When Ga7As5Sb2 [R3m] is calculated with PBEsol, the unit-cell volume (hexagonal axes, 42 atoms) is 1023 Å³.
When Sc2CuAgSe4 [Cm] is calculated with SevenNet-l3i5+D3(BJ) (machine-learned potential), the unit-cell volume (16 atoms) is 340.9 Å³ and the volume per atom is 21.31 Å³.
We ran r2SCAN+U on Li<sub>2</sub>V(PO<sub>4</sub>)F<sub>2</sub> [P2<sub>1</sub>/c, no. 14] and found that its unit-cell volume is 438.8 Å³ and its number of atoms in the cell is 40.
When MoCo<sub>2</sub>Ni [Fmmm, no. 69] is calculated with EAM (force field) (remark: doubtful: it relaxed to a cell whose proportions differ from the given one's by over 8%), the unit-cell volume (16 atoms) is 194.6 Å³.
When bcc lithium is calculated with PBEsol, the unit-cell volume (2 atoms) is 40.21 Å³.
We ran HSE06 on NiAlSb [F-43m, no. 216] and found that its unit-cell volume is 204.8 Å³ and its number of atoms in the cell is 12.
When Mg<sub>2</sub>AgAuSe<sub>4</sub> [Cmmm, no. 65] is calculated with r2SCAN, the unit-cell volume is 376.4 Å³ and the number of formula units Z is 2.
We ran PBEsol on InGaAl2Sb4 [P-4m2] and found that its unit-cell volume is 241.6 Å³, its number of formula units Z is 1 and its volume per atom is 30.20 Å³.
We ran r2SCAN on ZnAgSb [P4/nmm, no. 129] and found that its unit-cell volume (Z = 2) is 123.2 Å³.
We ran PBEsol on GeSi4C5 [I-4] and found that its unit-cell volume is 212.6 Å³ and its number of formula units Z is 2.
We ran PET-MAD-S 1.6+D3(BJ) (machine-learned potential) on Sr2MgWO6 [P4/mbm] and found that its unit-cell volume (Z = 2) is 249.5 Å³.
When BaPbW2O6 [Fm-3m] is calculated with PET-OMAD-S (machine-learned potential), the unit-cell volume is 515.4 Å³, the number of atoms in the cell is 40 and the volume per atom is 12.88 Å³.